Calculated properties

Compound & Symmetry & Theory & Result \\
\hline
KOsOBr$_4$ & C2/m & r2SCAN+rVV10 & hole density of states mass 2.3 m_e; effective density of valence states at 300 K 8.8e+19 per cm³; distance to the next valence band of its spin 0.08 eV \\
NbOF$_3$ & Aem2 & r2SCAN+rVV10 & hole density of states mass 4.6 m_e; effective density of valence states at 300 K 2.5e+20 per cm³; distance to the next valence band 0.22 eV \\
LiScGeSe$_3$ & P2$_1$/m & r2SCAN+rVV10 & hole density of states mass 2.4 m_e; effective density of valence states at 300 K 9.3e+19 per cm³; distance to the next valence band 0.50 eV \\
AgGa(IO$_3$)$_4$ & P-1 & r2SCAN+rVV10 & hole density of states mass 8.6 m_e; effective density of valence states at 300 K 6.3e+20 per cm³; distance to the next valence band 0.03 eV \\
TaOF$_3$ & Cmcm & r2SCAN+rVV10 & hole density of states mass 3.1 m_e; effective density of valence states at 300 K 1.4e+20 per cm³; distance to the next valence band 0.39 eV \\
Li$_3$(TeO$_3$)(OH) & P2$_1$/m & r2SCAN+rVV10 & hole density of states mass 3.6 m_e; effective density of valence states at 300 K 1.7e+20 per cm³; distance to the next valence band 0.44 eV \\
Cu3SeI & P1 & r2SCAN+rVV10 & hole density of states mass 1.2 m_e; effective density of valence states at 300 K 3.2e+19 per cm³; distance to the next valence band 0.46 eV \\
GaGeI & Cmcm & r2SCAN+rVV10 & hole density of states mass 0.48 m_e; effective density of valence states at 300 K 8.3e+18 per cm³; distance to the next valence band 1.27 eV \\